## VO(SO$_4$)·6H$_2$O (P$\bar{1}$, no. 2)
r2SCAN+U+rVV10 results
other spins edge below the valence band top: 1.28 eV
other spins edge above the conduction band bottom: 0.75 eV

## MnPd$_6$In (P4/mmm, no. 123)
r2SCAN results
magnetisation: 0.44 T
spin polarisation at Fermi level: -17 %

## Rb$_2$Mo$_2$O$_7$ (Ama2, no. 40)
r2SCAN results
electron density of states mass: 15 m_e
effective density of conduction states at 300 K: 1.4e+21 per cm³
distance to the next conduction band: 0.00 eV
hole mass: 13 m_e
hole density of states mass: 9.5 m_e
effective density of valence states at 300 K: 7.3e+20 per cm³

## NbV$_4$Sn (F$\bar{4}$3m, no. 216)
r2SCAN results
permittivity at 633 nm (ε1): -3.8
permittivity at 633 nm (ε2): 25

## Pd$_2$Ag$_2$Zn (I4/mmm, no. 139)
r2SCAN results
states at the Fermi level per eV per atom of its element (Pd 4d): 0.14
states at the Fermi level per eV per atom of its element (Ag 4d): 0.042
states at the Fermi level per eV per atom of its element (Zn 3d): 0.007

## CaMg5S6 (C2/m)
r2SCAN results
electronic permittivity: 4.89
ionic permittivity: 10.4
refractive index: 2.21
birefringence: 0.001
reflectance below the gap: 0.142
electronic polarisability: 30.0 Å³ per formula unit

## ErAlGe (Cmcm, no. 63)
r2SCAN + spin-orbit coupling results
remark: The undoped crystal's own electrons and holes change the coefficient by 10 μV/K or more up to 10²¹ per cm³ at 300 K, up to 10²¹ at 600 K and up to 10²¹ at 900 K, and the second set's often at heavier doping and lower temperature too. Those values hang on the overlap, and on giving electrons and holes the same relaxation time. r2SCAN can close a real gap
undoped conductivity over relaxation time (c, 300 K): 370 ×10¹⁸ per Ω m s
undoped conductivity over relaxation time (c, 600 K): 370 ×10¹⁸ per Ω m s
undoped conductivity over relaxation time (c, 900 K): 370 ×10¹⁸ per Ω m s

## NbAu$_2$Ga (Cmmm, no. 65)
r2SCAN results
density of states within about 0.4 eV of the Fermi level: 0.500 states/eV per atom

## Nb$_2$Ru$_3$Si$_2$ (R3m, no. 160), negative charge carriers (e⁻)
r2SCAN + spin-orbit coupling results
remark: The undoped crystal's own electrons and holes change the coefficient by 10 μV/K or more up to 10¹⁸ per cm³ at 300 K, up to 10¹⁹ at 600 K and up to 10²⁰ at 900 K, and the second set's often at heavier doping and lower temperature too. Those values hang on the gap, and on giving electrons and holes the same relaxation time. HSE06 gives these bands a gap of 0.65 eV
Seebeck coefficient at 600 K (doping 1e+18 per cm³): -123 μV/K
Seebeck coefficient at 600 K (doping 1e+19 per cm³): -205 μV/K
Seebeck coefficient at 600 K (doping 1e+20 per cm³): -151 μV/K
Seebeck coefficient at 600 K (doping 1e+21 per cm³): -43 μV/K

## cubic Ir(100) deposited on chalcopyrite MgGeAs$_2$(001)
r2SCAN+rVV10 with HSE06 band edges results
remark: this method failed a lab check: a barrier's change between two metals on one substrate
electron barrier: 1.10 eV
hole barrier: 0.418 eV

## MgCdSi$_2$P$_4$ (I$\bar{4}$, no. 82), temperature: 300 K
r2SCAN results
lattice thermal conductivity (a): 14 W/(m K)
lattice thermal conductivity (b): 14 W/(m K)
lattice thermal conductivity (c): 13 W/(m K)

## EuThSi$_2$O$_7$ (C2, no. 5)
HSE06 results
calculated band gap: 2.40 eV

## SmInSnBr$_6$ (P312, no. 149)
HSE06 results
remark: 4f levels left out
calculated least direct gap: 3.56 eV
calculated band gap with spin-orbit coupling: 3.29 eV
calculated least direct gap with spin-orbit coupling: 3.49 eV

## LiMnV(PO$_4$)$_3$ (P$\bar{1}$, no. 2)
r2SCAN+U results
energy above hull: 44 meV/atom
density: 3.01 g/cm³

## BaGaBi2 (Cmcm)
r2SCAN results
formation energy: -0.52 eV per atom

## LaInSe$_2$ (Amm2, no. 38)
r2SCAN+rVV10 results
electrons per atom (filled shells, Se 4p): 4.5
band centre from the valence band top (filled shells, Se 4p): -3.66 eV